First-principles data

* tetragonal ordered Hf$_{0.5}$Zr$_{1.5}$Pt in P4mm, #99: HSE06 formation energy per atom -0.82 eV per atom
* tetragonal La$_{2}$Au$_{4}$Ga$_{3}$Si in P-4m2, #115: r²SCAN electron occupation of the 5d subshell per lanthanum atom 2.2, occupied La 5d band centre relative to E$_{F}$ -2.52 eV, electron occupation of the 4f subshell per lanthanum atom 0.2, occupied La 4f band centre relative to E$_{F}$ -1.95 eV, electron occupation of the 5d subshell per gold atom 9.5, occupied Au 5d band centre relative to E$_{F}$ -5.29 eV
* tetragonal BaCuZnSn$_{2}$ in I-4m2, #119: r²SCAN interband ε$_{2}$ at 3 eV 14, interband ε$_{2}$ at 5 eV 6.7
* orthorhombic AsH in Ama2, #40: vdW-DF2 softest optical mode frequency at q = 0 (negative if unstable) 44.53 cm-1